DFT results

Rh2PbBi3 (Pm) / r²SCAN / cell volume: 148.1 Å³ / number of atoms in the cell: 6 / volume per atom: 24.69 Å³